{"formula": "C14H10BrF3O4", "sg": "P-1", "xc": "r2SCAN+rVV10", "energy above hull [meV/atom]": 256, "cohesive energy [eV/atom]": 5.06, "density [g/cm³]": 1.91}
{"formula": "orthorhombic HfPdSi", "sg": "Pnma", "case": "p-type conduction", "xc": "HSE06 with spin–orbit coupling", "Seebeck coefficient at 300 K (doping 1e+18 per cm³) [μV/K]": 3, "Seebeck coefficient at 300 K (doping 1e+19 per cm³) [μV/K]": 4, "Seebeck coefficient at 300 K (doping 1e+20 per cm³) [μV/K]": 16, "Seebeck coefficient at 300 K (doping 1e+21 per cm³) [μV/K]": 41}
{"formula": "Ca4PS2", "sg": "Cmcm", "xc": "r2SCAN+rVV10", "electrons outside the atoms per formula unit": 0.31}
{"formula": "orthorhombic Cs2TiSeS2", "sg": "Cmcm", "xc": "r2SCAN+rVV10", "field gradient Vzz (Cs) [×10²¹ V/m²]": -5.80, "field gradient's asymmetry (Cs)": 0.96, "quadrupole coupling size (Cs) [MHz]": 0.481, "highest NQR line (Cs) [MHz]": 0.093, "field gradient Vzz (Ti) [×10²¹ V/m²]": 2.46, "field gradient's asymmetry (Ti)": 0.52}
{"formula": "orthorhombic HfFeAl", "sg": "Imma", "xc": "r2SCAN with spin–orbit coupling", "orbital moments (spins along b, Fe) [μB]": 0.067, "orbital moments (spins along a, Fe) [μB]": 0.096}
{"formula": "crystalline Nb3Cd in contact with HfO2, with 2 O/nm² at the interface", "xc": "r²SCAN", "remark": "a learned potential made the glass", "work function of the parted electrode [eV]": 4.029, "unrelaxed work of separation [J/m²]": 2.557}
{"formula": "LaS2", "sg": "Pnma", "case": "(010) surface, ending in S over La, from the bulk band edges", "xc": "r²SCAN", "surface electron affinity [eV]": 4.72}
{"formula": "orthorhombic Mg3PdGa", "sg": "Pmmn", "xc": "r²SCAN", "electrons per atom (filled shells, Pd 4d)": 9.6, "band centre from the Fermi level (filled shells, Pd 4d) [eV]": -3.47, "electrons per atom (filled shells, Ga 4s)": 1.6, "band centre from the Fermi level (filled shells, Ga 4s) [eV]": -6.58, "electrons per atom (filled shells, Ga 4p)": 3.5, "band centre from the Fermi level (filled shells, Ga 4p) [eV]": -2.45}